r2SCAN+rVV10 run on Y₄PtAsTe₂ [P2/m, no. 10] finished: 400–700 nm absorption cross section per volume of a sphere in water in the small-particle limit = 8.5 μm²/μm³, 700–1350 nm absorption cross section per volume of a sphere in water in the small-particle limit = 14 μm²/μm³
r2SCAN shifted to the HSE06 gap run on Li8NbO6 [P-1] finished: refractive index in the long-wavelength limit = 1.83, high-frequency relative permittivity = 3.34, n(589 nm) = 1.91, optical birefringence (λ → ∞) = 0.038, Δn(589 nm) = 0.097, threshold energy for direct absorption of 1 per micrometer = 2.22 eV
r2SCAN+rVV10 run on Fr₄RbP₄ [Cm, no. 8] finished: E above hull = 7 meV per atom, calculated density = 5.55 g/cm^3, formation energy with SOC = -0.495 eV atom⁻¹
r2SCAN+rVV10 run on C₁₀H₁₈Cl₄CoN₂O₂ [P1̄, no. 2] finished: principal component of the electric field gradient at the cobalt site = -0.82 ×10²¹ V/m², EFG asymmetry parameter η at the Co site = 0.08, Co quadrupolar coupling magnitude = 8.32 MHz, highest Co NQR frequency = 1.78 MHz
GW (G₀W₀@PBEsol) run on YMoN₃ [Pmc2₁, no. 26] finished: theoretical Eg = 1.9 eV
r2SCAN+U run on RbCe₂Br₇ [Cmmm, no. 65] finished: net spin moment = 0.0 Bohr magnetons per atom
PBEsol+DMFT run on A15 V₃Sn, under biaxial strain of -1.5% in the (111) plane finished: highest long-lived on-site d-electron moment in the paramagnetic (PM) phase = 0.380 μ_B, maximum instantaneous local moment of a d shell = 1.951 μ_B, quasiparticle mass renormalisation = 1.400
DFT-r2SCAN run on Zn₃Sn [P1̄, no. 2] finished: shortest Zn–Zn bond length = 2.55 Å, shortest Zn–Sn distance = 2.72 Å
r2SCAN+U+rVV10 run on PbMnSn2Cl8 [P-1] finished: E above hull = 62 meV per atom, calculated density = 3.88 g/cm^3, formation energy with SOC = -1.234 eV atom⁻¹
r2SCAN+U run on K4ScNp3O12 [C2/m] finished: principal component of the electric field gradient at the scandium site = 0.93 ×10²¹ V/m², EFG asymmetry parameter η at the Sc site = 0.42, Sc quadrupolar coupling magnitude = 4.92 MHz, highest Sc NQR frequency = 1.04 MHz
PET-OMat-S (machine-learned potential) run on Ca₈Zn₃Ag [P422, no. 89] finished: Hill-averaged shear modulus GH = 11.07 GPa, E_VRH = 29.14 GPa, highest phonon frequency at q = 0 for the cell used in the calculation = 173.8 cm⁻¹, ν (Hill average) = 0.316, aggregate compressional wave velocity VP = 3.849 km s⁻¹, aggregate shear-wave velocity VS = 1.997 km s⁻¹
DFT-r2SCAN run on PtBeSi [Pnma, no. 62] finished: bulk resistivity times mean free path along the axis where the product is largest = 54.1 ×10⁻¹⁶ Ω m²
DFT-r2SCAN run on La3Rh2PtIn3 [P-62m] finished: La 5d projected DOS at the Fermi level (states/eV per La atom) = 0.63, La 4f projected DOS at the Fermi level (states/eV per La atom) = 0.080, Rh 4d projected DOS at the Fermi level (states/eV per Rh atom) = 0.33, Pt 5d projected DOS at the Fermi level (states/eV per Pt atom) = 0.19, In 5s projected DOS at the Fermi level (states/eV per In atom) = 0.032, In 5p projected DOS at the Fermi level (states/eV per In atom) = 0.50
PET-OMat-S (machine-learned potential) run on ScAgV2O7 [C2] (remark: without LO-TO splitting) finished: highest Γ-point phonon frequency = 879 cm⁻¹
DFT-r2SCAN run on CaYRhPt [P4mm, no. 99] finished: density of states at the Fermi level = 0.28 per eV per atom
DFT-HSE06 run on TlBaTiNbO6 [R3m] finished: theoretical minimum direct band gap = 2.44 eV, theoretical E_gap with SO coupling = 2.25 eV
DFT-PBEsol run on ZnSiN2 [I-42d], +3% biaxial strain in the (110) plane finished: min. optical phonon freq. at Γ (imag. as negative) = 165.2 cm⁻¹
HSE06 + spin-orbit coupling run on BaPdAs₂ [Cmcm, no. 63] finished: intrinsic c-axis conductivity per unit relaxation time (σc/τ) at T = 300 K = 470 ×10¹⁸ per Ω m s, intrinsic c-axis conductivity per unit relaxation time (σc/τ) at T = 600 K = 470 ×10¹⁸ per Ω m s, intrinsic c-axis conductivity per unit relaxation time (σc/τ) at T = 900 K = 470 ×10¹⁸ per Ω m s
DFT-r2SCAN run on Sr2Ag4AuGa3 [P-4m2] finished: formation energy = -0.3 eV atom⁻¹
SG4 run on Ru₂CO [I4₁/amd, no. 141] finished: volume per atom = 10 Å3/atom
SCAN run on NbIn₃ [I4/mmm, no. 139] (remark: doubtful: it includes the strain energy of another functional's geometry) finished: formation energy = -0.1 eV atom⁻¹
DFT-PBEsol run on Au3Cu [I4/mmm], +2.4% biaxial strain in the (100) plane finished: min. optical phonon freq. at Γ (imag. as negative) = 77.80 cm⁻¹
DFT-r2SCAN run on Ba₄PdGa [C2/c, no. 15] finished: plasma energy ħω_p = 1.37 eV, r.m.s. Fermi speed = 2.36 ×10⁵ m/s, product of electrical resistivity ρ and carrier mean free path λ = 67.3 ×10⁻¹⁶ Ω m², minimum plasma frequency = 1.24 eV, plasma frequency along the direction where it is highest = 1.57 eV, ρλ along the most favorable axis = 50.8 ×10⁻¹⁶ Ω m²
DFT-r2SCAN run on Ca₂Pd₃AuGa₄ [P4̄m2, no. 115] (remark: metallic, and in good metals electrons carry most of the heat) finished: bulk-to-shear modulus ratio = 6.39, longitudinal elastic wave velocity (vl) = 3.77 km s⁻¹, transverse speed of sound = 1.36 km s⁻¹, average speed of sound = 1.54 km s⁻¹, Debye temperature θD = 171 K, minimum phonon thermal conductivity = 0.50 W/mK
DFT-r2SCAN run on Ba₂Lu₂O₅ [Ima2, no. 46] finished: maximum longitudinal piezoelectric coefficient e33* = 0.46 C/m², largest longitudinal piezoelectric charge coefficient = 4.2 pC/N, maximum piezoelectric strain constant in shear = 9.7 pC/N, absolute value of the hydrostatic piezoelectric charge coefficient = 3.2 pC/N, largest longitudinal piezoelectric voltage constant = 33.2 mV m/N, max. coupling kt² = 1.1 %
r2SCAN with HSE06 band edges run on KAu(IO₃)₄ [C2, no. 5], Au-site vacancy (V_Au) (remark: further charges may be stable) finished: zero-phonon line for electron capture in charge state 0 = 1.92 eV
DFT-r2SCAN run on PtRu2O6 [P-3m1] (remark: without LO-TO splitting) finished: highest Γ-point phonon frequency = 735 cm⁻¹
DFT-r2SCAN run on NbZn₁₅ [P6̄m2, no. 187] finished: shortest Zn–Zn bond length = 2.66 Å, shortest Nb–Zn distance = 2.73 Å
PET-OMAD-S (machine-learned potential) run on SnGe [Amm2, no. 38], uniaxially strained by -1.5% along [100] (remark: doubtful: it relaxed to a cell whose proportions differ from the given one's by over 8%) finished: volume per atom = 23 Å3/atom
DFT-r2SCAN run on Y₃Au₄Zn₇ [C2/m, no. 12] finished: hyperbolic bandwidth = 0.00 eV, average interband contribution to Im(ε) in the 800–2500 nm range = 49
DFT-r2SCAN run on SrScAu [P4/nmm] finished: real part ε1 of the complex permittivity for 633 nm light = -1.4, imaginary permittivity ε″ at 633 nm = 14
DFT-r2SCAN run on Ca₄MgPdSi₂ [I4/mcm, no. 140], (411) facet finished: E_vac − EF = 2.9 eV